With r²SCAN, we obtain for MnFe5Al4 (Pmmm) a cell volume of 128.2 Å³ and a number of formula units Z of 1.
With GGA-PBEsol, we obtain for Sn2Fe5Si (Cmmm) (remark: not the ground state) a cell volume (16 atoms) of 200.4 Å³.
Calculations on Pt2Nb3Mo3 (R32) with SevenNet-0 (machine-learned potential) yield a cell volume (hexagonal axes) of 401.0 Å³ and a number of formula units Z of 3.
Calculations on OsMgSi (Fdd2) with r²SCAN yield a cell volume of 334.6 Å³, a number of atoms in the cell of 24 and a volume per atom of 13.94 Å³.
With rev-vdW-DF2, we obtain for BiZn (Pmma) a cell volume of 187.6 Å³ and a number of formula units Z of 4.
With AFQMC, we obtain for zinc-blende magnesium telluride a cell volume of 267.0 Å³ and a number of atoms in the cell of 8.
With PET-OMAD-S (machine-learned potential), we obtain for Ru2TiLu (Fm-3m) a cell volume of 253.2 Å³ and a number of atoms in the cell of 16.
With HSE06, we obtain for MnCoBi2O6 (R3) a cell volume (hexagonal axes, 30 atoms) of 360.6 Å³.
With r2SCAN+SOC, we obtain for Zn2IrAl (I-4m2) a cell volume of 109.9 Å³, a number of formula units Z of 2 and a volume per atom of 13.73 Å³.
With vdW-DF-cx, we obtain for PbO-type iron(II) telluride a cell volume (4 atoms) of 82.16 Å³ and a volume per atom of 20.54 Å³.
With MACE-MPA-0 (machine-learned potential), we obtain for Al2BiSbO8 (Cmmm) a cell volume of 267.1 Å³ and a number of atoms in the cell of 24.
Calculations on Al2S3 (P-3m1) with LDA yield a cell volume of 89.81 Å³ and a number of formula units Z of 1.
Calculations on MgRuCuZn (Pmmm) with r²SCAN yield a cell volume of 54.84 Å³ and a number of formula units Z of 1.
Calculations on L12 Fe3Ni (Pm-3m) with GGA-PBEsol yield a cell volume of 42.27 Å³ and a number of formula units Z of 1.
With r2SCAN+D3(BJ), we obtain for Os3O6Br5Cl (Fmm2) a cell volume (60 atoms) of 1225 Å³ and a volume per atom of 20.42 Å³.
With r²SCAN, we obtain for LaNa2CsI6 (R3) a cell volume (hexagonal axes, 30 atoms) of 1372 Å³.
Calculations on VFeSr2O6 (P4/mmm) with GGA-PBEsol yield a cell volume of 110.4 Å³, a number of formula units Z of 1 and a volume per atom of 11.04 Å³.
Calculations on LaPd (Cmcm) with r²SCAN yield a cell volume (8 atoms) of 204.8 Å³ and a volume per atom of 25.60 Å³.
Calculations on GaTi2GeSbTe (P-4m2) with r²SCAN yield a cell volume (Z = 2) of 230.9 Å³ and a volume per atom of 19.24 Å³.
With LDA, we obtain for cubic GeTe (Fm-3m) a cell volume (Z = 4) of 203.2 Å³.
Calculations on Fe2P2O7 (C2/m) with GGA-PBEsol yield a cell volume (Z = 2) of 239.4 Å³.
Calculations on MnZrC (I-4m2) with PET-OMat-S (machine-learned potential) yield a cell volume of 167.0 Å³ and a number of atoms in the cell of 12.
With SCAN, we obtain for Al3BAs4 (Pmm2) a cell volume (8 atoms) of 162.6 Å³ and a volume per atom of 20.33 Å³.
Calculations on Au2Pt9Mn (P4/mmm) with revTPSS yield a cell volume of 182.0 Å³ and a number of atoms in the cell of 12.